DFT results

Formula	Space group	Functional	Result
MgGa2SnO6	R3	DFT (r2SCAN)	C11 346 GPa; C12 155 GPa; C13 109 GPa; C33 308 GPa; C44 79.4 GPa; C14 17.8 GPa
BaSn₃Te₄	Cmmm	r2SCAN+rVV10	C11 75.7 GPa; C12 6.1 GPa; C13 45.8 GPa; C22 115 GPa; C23 4.6 GPa; C33 71.6 GPa
MnInTeO₆	Pc	r2SCAN+U and HSE06	C46 -20.8 GPa
SrRhF₆	R3̄	DFT (r2SCAN)	C11 83.4 GPa; C12 34.7 GPa; C13 27.8 GPa; C33 131 GPa; C44 26.1 GPa; C14 0.4 GPa